RuPd2Pt8 (space group C2/m); r2SCAN meta-GGA; elastic tensor component C46: 0.1 GPa